First-principles data

r²SCAN+rVV10 with HSE06 band edges gives Pm-3m SrTiO3(110) on P213 ZrOS(110) a valence offset (film less substrate) of -1.69 eV and a conduction offset (film less substrate) of -1.84 eV. r²SCAN+rVV10 with HSE06 band edges gives F-43m ScAuSn(110) on P42/nmc ZrO2(100) a valence offset (film less substrate) of 4.26 eV and a conduction offset (film less substrate) of -1.28 eV. r²SCAN+rVV10 gives pyrite-type PdAs2(111) on tetragonal AgYTe2(101) a shortest distance across of 2.70 Å and an interface dipole of -0.35 eV. r²SCAN and r²SCAN+rVV10 predicts that monoclinic AsSeS (P2_1, No. 4) (remark: signs depend on the cell's orientation) has a Pockels coefficient (r22) of 3.28 pm/V, a Pockels coefficient (r12) of -2.60 pm/V, a Pockels coefficient (r41) of 1.91 pm/V, a Pockels coefficient (r43) of -1.56 pm/V, a Pockels coefficient (r61) of -1.52 pm/V and a Pockels coefficient (r52) of 0.59 pm/V.